BaGa$_{4}$Sn (P3m1) / GGA-PBEsol / conventional cell volume 140.9 Å³ / number of atoms in the cell 6
Hf$_{2}$CN (P4/mmm) / DFT-LDA / conventional cell volume (4 atoms) 46.28 Å³ / volume per atom 11.57 Å³
Cs2ZrBr3I3 (R3m) / GGA-PBEsol / conventional cell volume (hexagonal axes, 27 atoms) 1061 Å³
MgFeO$_{2}$ (P4/mmm) / SevenNet-l3i5 (machine-learned potential) / conventional cell volume 45.48 Å³ / number of formula units Z 1
CrAl4 (I4/m) / GGA-PBEsol / conventional cell volume (Z = 2) 142.6 Å³ / volume per atom 14.26 Å³
LaPt$_{5}$ (P6/mmm) / GGA-PBEsol / conventional cell volume (Z = 1) 109.7 Å³ / volume per atom 18.28 Å³
Ta$_{8}$Rh (I4/mmm) / r²SCAN / conventional cell volume 314.3 Å³ / number of formula units Z 2
ordered Mg$_{0.5}$Zn$_{0.5}$Y$_{2}$O$_{4}$ (F$\bar{4}$3m) / optPBE-vdW / conventional cell volume 818.7 Å³ / number of atoms in the cell 56